* MoAl5 (space group P6322): r2SCAN meta-GGA electronic DOS at the Fermi energy 0.16 per eV per atom
* Y3Ir2PtZn3 (space group P-62m): r2SCAN meta-GGA electronic DOS at the Fermi energy 0.56 per eV per atom
* Y3CSe2 (space group Immm, No. 71): r2SCAN meta-GGA electronic DOS at the Fermi energy 0.28 per eV per atom
* CaNiCuGa2 (space group I-4m2): r2SCAN meta-GGA electronic DOS at the Fermi energy 0.51 per eV per atom
* Sr2CuAl7 (space group P-4m2, No. 115): r2SCAN meta-GGA electronic DOS at the Fermi energy 0.26 per eV per atom
* CrAs4 (space group C2/c, No. 15): r2SCAN meta-GGA electronic DOS at the Fermi energy 0.37 per eV per atom
* Ba3Ru2O7 (space group Cmmm, No. 65): r2SCAN+rVV10 electronic DOS at the Fermi energy 0.17 per eV per atom
* CrZr3Te8 (space group R-3m, No. 166): r2SCAN+rVV10 electronic DOS at the Fermi energy 0.26 per eV per atom
* LaCo4Ge2 (space group P4_2/mnm, No. 136): r2SCAN meta-GGA electronic DOS at the Fermi energy 0.61 per eV per atom
* RhPd2In4 (space group I4/mmm, No. 139): r2SCAN meta-GGA electronic DOS at the Fermi energy 0.51 per eV per atom
* V6Cr5Mn (space group Immm, No. 71): r2SCAN meta-GGA electronic DOS at the Fermi energy 0.83 per eV per atom
* Ca2AuSn (space group P4/mmm): r2SCAN meta-GGA electronic DOS at the Fermi energy 0.42 per eV per atom
* Sc3NbPt12 (space group P4/mmm): r2SCAN meta-GGA electronic DOS at the Fermi energy 0.46 per eV per atom
* Tm2Ru3Ge5 (space group Ibam, No. 72): r2SCAN meta-GGA electronic DOS at the Fermi energy 0.14 per eV per atom
* Ag2Au3Zn8 (space group C2/m, No. 12): r2SCAN meta-GGA electronic DOS at the Fermi energy 0.23 per eV per atom
* La6Ir2AuTe3 (space group C2/m, No. 12): r2SCAN+rVV10 electronic DOS at the Fermi energy 0.70 per eV per atom